compound  symmetry  theory  spin part of the magnetisation [T]
B4Co3Fe  Pm  r2SCAN+SOC  0.19
As3Co2Mn3Ru  Amm2  r2SCAN+SOC  1.19
Fe6Ni5Rh  Cmmm  r2SCAN+SOC  1.82
MnRh6Sc5  Immm  r2SCAN+SOC  0.28
Fe5Sn  C2/m  r2SCAN+SOC  1.92
Fe7N2Pt  Fm-3m  r2SCAN+SOC  2.04
HfNi15  P4/mmm  r2SCAN+SOC  0.61
Co2NiRh  I4/mmm  r2SCAN+SOC  1.43
CuNi3  Cmmm  r2SCAN+SOC  0.53
TiNi2Pd3  Cmmm  r2SCAN+SOC  0.13
FeCo5Pt6  Immm  r2SCAN+SOC  1.15
Fe14GaSi  P4/mmm  r2SCAN+SOC  2.25